Simulation summary

## BaAu3GaS4 (P2_12_12_1)
DFT-r2SCAN results
calculated band gap: 2.51 eV

## Hf6VAs2(10-10) surface (P-62m), film thickness 12.7 Å
HISS results
calculated band gap: 0.00 eV